tetragonal ZrMoN (space group P4/nmm) / r2SCAN meta-GGA / phonon-limited resistivity at 300 K along the best direction in r2SCAN, with any correction for spin-orbit coupling: 18.36 μΩ cm
cubic KCuZn12 (space group Fm-3c), spin-orbit: if heavy / r2SCAN meta-GGA / phonon-limited resistivity at 300 K along the best direction in r2SCAN, with any correction for spin-orbit coupling: 28.09 μΩ cm / ratio of the highest to the lowest resistivity by direction in r2SCAN, with any correction for spin-orbit coupling: 1.00 / phonon-limited resistivity at 77 K by Ziman's formula: 4.77 μΩ cm / rise of the phonon-limited resistivity with temperature at 300 K in r2SCAN, with any correction for spin-orbit coupling: 0.356 % per K / Drude lifetime of the electrons at 300 K in r2SCAN, with any correction for spin-orbit coupling: 13.4 fs / plasma energy in r2SCAN, with any correction for spin-orbit coupling: 3.61 eV